compound	symmetry	theory	net spin moment [μB per atom]
Cs3AgSn4	Ama2, No. 40	DFT-PBE	0.00
ScPaF8	P4/mcc, No. 124	DFT (r2SCAN)	0.00
V2SiS4	Fd-3m	DFT (r2SCAN)	0.00
In4Te3	Pnnm	r²SCAN+rVV10	0.00